- melt-quenched amorphous Hf₀.₃₁Y₀.₂₉Zr₀.₂₆Al₀.₁₄O₁.₇₈₅: r2SCAN+rVV10 (remark: a learned potential made the glass) minimum thermal conductivity κ_min at 300 K from the Cahill model 0.97 W/mK, Cahill-Pohl lower limit to the thermal conductivity at high T 1.1 W/mK, longitudinal speed of sound 5.24 km s⁻¹, shear wave velocity 2.73 km s⁻¹
- melt-quenched amorphous As₃₆Ge₂₈S₃₆: r2SCAN+rVV10 (remark: a learned potential made the glass; its conductivities tend to be high) minimum thermal conductivity κ_min at 300 K from the Cahill model 0.41 W/mK, Cahill-Pohl lower limit to the thermal conductivity at high T 0.42 W/mK, longitudinal speed of sound 3.07 km s⁻¹, shear wave velocity 1.72 km s⁻¹
- melt-quenched amorphous Ag₁₄In₁₈Te₆₈: r2SCAN+rVV10 (remark: a learned potential made the glass; its conductivities tend to be high) minimum thermal conductivity κ_min at 300 K from the Cahill model 0.28 W/mK, Cahill-Pohl lower limit to the thermal conductivity at high T 0.28 W/mK, longitudinal speed of sound 2.52 km s⁻¹, shear wave velocity 1.33 km s⁻¹
- melt-quenched amorphous Si₀.₉₄La₀.₀₆OxNy (N/(N+O) = 0.35): r2SCAN+rVV10 (remark: a learned potential made the glass) minimum thermal conductivity κ_min at 300 K from the Cahill model 1.2 W/mK, Cahill-Pohl lower limit to the thermal conductivity at high T 1.5 W/mK, longitudinal speed of sound 7.13 km s⁻¹, shear wave velocity 4.08 km s⁻¹
- melt-quenched amorphous Ge₀.₁Te₀.₉O₂: r2SCAN+rVV10 (remark: a learned potential made the glass) minimum thermal conductivity κ_min at 300 K from the Cahill model 0.60 W/mK, Cahill-Pohl lower limit to the thermal conductivity at high T 0.62 W/mK, longitudinal speed of sound 3.26 km s⁻¹, shear wave velocity 1.84 km s⁻¹
- amorphous Sn15.1Zn14.3In10.4O60.2: r2SCAN+rVV10 (remark: a learned potential made the glass) minimum thermal conductivity κ_min at 300 K from the Cahill model 0.93 W/mK, Cahill-Pohl lower limit to the thermal conductivity at high T 1.0 W/mK, longitudinal speed of sound 4.99 km s⁻¹, shear wave velocity 2.55 km s⁻¹
- melt-quenched amorphous C–H (55 at.% C and 45 at.% H, mass density 2.090 g cm⁻³): r2SCAN+rVV10 (remark: a learned potential made the glass; the glass is under strong stress) minimum thermal conductivity κ_min at 300 K from the Cahill model 2.1 W/mK, Cahill-Pohl lower limit to the thermal conductivity at high T 4.3 W/mK, longitudinal speed of sound 11.6 km s⁻¹, shear wave velocity 6.28 km s⁻¹